DFT results

Task: estimate the G0W0@HSE06 result for HO3Rb3Sn2 (P-3m1) (start: HSE06).
Answer: smallest direct quasiparticle gap from G0W0 on top of HSE06 3.73 eV and minimum direct gap minus fundamental gap (G0W0 on HSE06) 0.00 eV

Task: estimate the G0W0@HSE06 result for K2O3Rb2 (Cmmm) (start: HSE06).
Answer: smallest direct quasiparticle gap from G0W0 on top of HSE06 3.47 eV and minimum direct gap minus fundamental gap (G0W0 on HSE06) 0.13 eV

Q: What does G0W0@HSE06 give for Cs3ZnP2H (Cm) (start: HSE06)?
A: The smallest direct quasiparticle gap from G0W0 on top of HSE06 is 2.98 eV and the minimum direct gap minus fundamental gap (G0W0 on HSE06) is 0.30 eV.

Task: estimate the G0W0@HSE06 result for BrLaO4Se (Pc) (start: HSE06).
Answer: smallest direct quasiparticle gap from G0W0 on top of HSE06 5.82 eV and minimum direct gap minus fundamental gap (G0W0 on HSE06) 0.00 eV